Simulation summary

We ran DFT (r2SCAN) on BaSiF₆ (barium silicofluoride) [Fm-3m] and found that its unit-cell volume is 628.6 Å³, its number of atoms in the cell is 32 and its volume per atom is 19.64 Å³.

We ran DFT (r2SCAN) on Mg₂Sc₆B₈F [P-3m1] and found that its unit-cell volume (17 atoms) is 216.1 Å³ and its volume per atom is 12.71 Å³.

When ZnMgSe₂ [Pmn2₁] is calculated with r2SCAN+rVV10, the unit-cell volume (8 atoms) is 193.7 Å³.

When Y₄BBr₆ [C2/c] is calculated with r2SCAN+rVV10, the unit-cell volume is 2445 Å³, the number of atoms in the cell is 88 and the volume per atom is 27.78 Å³.

We ran HISS on Nb₂N (niobium subnitride) [R-3m] and found that its unit-cell volume (hexagonal axes) is 119.3 Å³, its number of formula units Z is 3 and its volume per atom is 13.26 Å³.

We ran GFN1-xTB (tight binding) on ZrSnPt3Se10 [P3m1] (remark: doubtful: it relaxed to a cell whose proportions differ from the given one's by over 8%) and found that its unit-cell volume is 300.1 Å³ and its number of atoms in the cell is 15.

When Ru₂TaTi [Cmcm] is calculated with PET-OMat-S (machine-learned potential), the unit-cell volume (Z = 4) is 244.8 Å³.

When Li₂ClBr [P3m1] is calculated with DFT (r2SCAN), the unit-cell volume (4 atoms) is 91.75 Å³.

We ran AM05 on Zn₃MgSe₂Te₂ [P3m1] and found that its unit-cell volume is 434.8 Å³ and its number of formula units Z is 2.

We ran CHGNet 0.3.0+D3(BJ) (machine-learned potential) on HgMgSeTe [R3m] (remark: doubtful: it relaxed to a cell whose proportions differ from the given one's by over 8%) and found that its unit-cell volume (hexagonal axes) is 355.7 Å³ and its number of atoms in the cell is 12.

When MgSn₃O₄ [Amm2] is calculated with optB88-vdW, the unit-cell volume is 289.3 Å³ and the number of atoms in the cell is 16.

When CrMn₂Rb₂S₄ [Ibam] is calculated with DFT (r2SCAN), the unit-cell volume is 876.6 Å³ and the number of atoms in the cell is 36.

When Sr2Fe2Ni5F18 [P-1] is calculated with PBE+U, the unit-cell volume is 340.5 Å³ and the number of atoms in the cell is 27.

When Bi2Si2O7 [C2/m] is calculated with optB88-vdW, the unit-cell volume (Z = 2) is 315.7 Å³.

When Sc₂PbB₂Se₇ [R32] is calculated with DFT-PBE, the unit-cell volume (hexagonal axes) is 1246 Å³, the number of atoms in the cell is 36 and the volume per atom is 34.62 Å³.

When YScIn2N4 [R-3m] is calculated with DFT (r2SCAN), the unit-cell volume (hexagonal axes) is 308.2 Å³ and the number of atoms in the cell is 24.